First-principles data

r2SCANh gives Mg8PbGe7As12P4 (space group P1) a calculated fundamental gap including spin–orbit effects of 1.62 eV, a crystallographic density D_x of 4.12 g/cc and a signed distance to the hull of all other phases (positive above) of 33 meV atom⁻¹.
r2SCAN gives monoclinic Pd4Rh2W (space group C2/m) a calculated fundamental gap including spin–orbit effects of 0.00 eV.
r2SCAN predicts that triclinic WPaLi2O6 (space group P-1) has a calculated fundamental gap including spin–orbit effects of 0.00 eV.
r2SCAN predicts that rhombohedral Sc2Th (space group R-3m) has a calculated fundamental gap including spin–orbit effects of 0.00 eV.
r2SCAN gives tetragonal SnIn3Pt4Y2 (space group P-4m2) a calculated fundamental gap including spin–orbit effects of 0.00 eV.
r2SCAN gives cubic IrNi4W (space group F-43m) a calculated fundamental gap including spin–orbit effects of 0.00 eV.
HSE06 predicts that tetragonal Ta2TiZnBa4O12 (space group P4/mmm) has a calculated fundamental gap including spin–orbit effects of 2.82 eV.
r2SCAN predicts that tetragonal Co2Hf2Y (space group I4/mmm) has a calculated fundamental gap including spin–orbit effects of 0.00 eV.
r2SCAN predicts that monoclinic PdIrZr2 (space group P2_1/m) has a calculated fundamental gap including spin–orbit effects of 0.00 eV.
r2SCAN gives tetragonal Ni4HfB4 (space group P4_2/nmc) a calculated fundamental gap including spin–orbit effects of 0.00 eV.
r2SCAN+rVV10 predicts that tetragonal Bi4Mg2SrBa (space group I4mm) has a calculated fundamental gap including spin–orbit effects of 0.00 eV.
r2SCAN predicts that cubic Ni2Ta4C (space group Fd-3m) has a calculated fundamental gap including spin–orbit effects of 0.00 eV.
HSE06 predicts that a random alloy of GaSb0.378As0.622 (space group F-43m) has a calculated fundamental gap including spin–orbit effects of 0.81 eV and a calculated bowing constant of the band gap of 1.16 eV.
HSE06 gives a random alloy of Sc2Te0.75S2.25 (space group Fddd) a calculated fundamental gap including spin–orbit effects of 1.04 eV, a calculated smallest direct band-gap energy E_g,dir of 1.23 eV, a calculated bowing constant of the band gap of 2.08 eV and a bowing parameter b (with SOC) of 2.40 eV.
r2SCAN gives monoclinic Au2Rb2Cs6O (space group C2/m) a calculated fundamental gap including spin–orbit effects of 0.00 eV.
r2SCAN gives orthorhombic SnGaZnSc (space group Pmmm) a calculated fundamental gap including spin–orbit effects of 0.00 eV.
r2SCAN predicts that tetragonal CuPt2Sc (space group I4/mmm) has a calculated fundamental gap including spin–orbit effects of 0.00 eV.
r2SCAN gives orthorhombic WUB4 (space group Cmmm) a calculated fundamental gap including spin–orbit effects of 0.00 eV.
r2SCAN gives Ti3P-type Ta3Ge a calculated fundamental gap including spin–orbit effects of 0.00 eV. In experiments on Ta3Ge (A15 (Cr3Si type), Pm-3n), the band gap is 0 eV (a metal, no gap).
HSE06 gives rhombohedral HfCaSb2 (space group R-3m) a calculated fundamental gap including spin–orbit effects of 0.00 eV.
r2SCAN+rVV10 predicts that trigonal Ce2PICl (space group P3m1) has a calculated fundamental gap including spin–orbit effects of 0.00 eV.
HSE06 gives a disordered solid solution of HgZnTe (74.3% Hg) (space group F-43m) a calculated fundamental gap including spin–orbit effects of 0.21 eV and a calculated bowing constant of the band gap of 0.29 eV.
r2SCANh gives triclinic InCu5Si2Se8 (space group P1) a calculated fundamental gap including spin–orbit effects of 1.02 eV, a crystallographic density D_x of 5.38 g/cc and a signed distance to the hull of all other phases (positive above) of 18 meV atom⁻¹.
r2SCAN gives hexagonal InPtHf (space group P-62c) a calculated fundamental gap including spin–orbit effects of 0.00 eV.